{"compound": "Ca2Cu3Ga5", "space_group": "P-4m2", "method": "r²SCAN", "Ca 3d partial density of states at the Fermi level per eV per Ca atom": 0.31, "Cu 3d partial density of states at the Fermi level per eV per Cu atom": 0.086, "Ga 4s partial density of states at the Fermi level per eV per Ga atom": 0.074, "Ga 4p partial density of states at the Fermi level per eV per Ga atom": 0.32}